First-principles data

HSE run on BaFeN3 in Cmcm, No. 63 finished: calculated bandgap = 1.66 eV
HSE03 run on Sc2TiZn3 in Cmmm, No. 65 finished: calculated bandgap = 0.00 eV
r²SCAN run on Ba2RhPd in P21/m, No. 11 finished: calculated bandgap = 0.00 eV
HSE run on PdSnTe2 in R-3m, No. 166 finished: calculated bandgap = 0.00 eV
HSE run on C28H28N2NiO2S4 in P-1, No. 2 finished: calculated bandgap = 3.06 eV
HSE run on Na3LuBr6 in P-31c finished: calculated bandgap = 5.83 eV
HSE run on AuSe4S2Cl2 in P-1 finished: calculated bandgap = 1.05 eV
LAK run on Sb2S7 in P-1, No. 2, -3% biaxial strain in (001), no Poisson relaxation finished: calculated bandgap = 1.52 eV